Within DFT-r2SCAN, Sc2NiRu3 (R-3m) is found to have a formation enthalpy of -0.42 eV per atom. Within DFT-r2SCAN, Ni7Rh (No. 225) is found to have a Ni 3d electron count per atom (filled states) of 8.8, a band center ε_3d − EF of occupied Ni states of -2.36 eV, a Rh 4d electron count per atom (filled states) of 8.4 and a band center ε_4d − EF of occupied Rh states of -3.24 eV. K2CuAsBr6 (Fm-3m) was studied in r2SCAN+rVV10, where its formation enthalpy equals -1.03 eV per atom. Within r2SCAN+rVV10, amorphous Hf–Lu–O–N (32.8 at.% Hf, 6.7 at.% Lu, 30.3 at.% O and 30.3 at.% N) (remark: a learned potential made the glass) is found to have a mass density ρm of 10.2 g/cm3. Within SCAN+rVV10, ScInS3 (No. 36) is found to have a V/N of 23.3 Å^3/atom. Hf4Ni3As8 (No. 115) was studied in DFT-r2SCAN, where its Hf 5d electron count per atom (filled states) equals 3.1, its band center ε_5d − EF of occupied Hf states equals -3.51 eV, its Ni 3d electron count per atom (filled states) equals 8.9, its band center ε_3d − EF of occupied Ni states equals -2.20 eV, its As 4s electron count per atom (filled states) equals 1.6 and its band center ε_4s − EF of occupied As states equals -11.81 eV. Within DFT-r2SCAN, Zr3VIn2C2 (No. 156) is found to have a volume dependence of the magnetic moment, ∂ln m/∂ln V of 3.69 and a bulk modulus (K) of 122 GPa. KCdMnCl5 (No. 15) was studied in r2SCAN+U+rVV10 shifted to the HSE06 gap, where its E_onset (direct absorption, α = 1/μm) equals 4.80 eV, its theoretical absorption onset energy minus bandgap equals 0.22 eV, its E_onset (direct absorption, α = 10/μm) equals 5.48 eV, its absorption coefficient at 589 nm from direct transitions equals 0.00 per μm and its ideal PCE at 0.5 μm absorber thickness (direct transitions only) equals 0.0 %. Within DFT-r2SCAN, Y2NiSi2 (No. 12) is found to have a volume dependence of the magnetic moment, ∂ln m/∂ln V of 0.07 and a bulk modulus (K) of 103 GPa. Within DFT-r2SCAN, Mg4Ag2In3 (No. 2) is found to have a C11 of 84.0 GPa, a C12 of 46.6 GPa, a C13 of 37.6 GPa, a C22 of 74.7 GPa, a C23 of 45.5 GPa and a C33 of 79.5 GPa. InSe3 (No. 1) was studied in DFT-HSE06, where its theoretical 1L band gap equals 1.86 eV. Cs2CeF6 (No. 164) was studied in DFT-r2SCAN, where its electric field gradient (EFG) Vzz at fluorine nuclei equals 2.14 ×10²¹ V/m² and its ηQ(F) equals 0.20.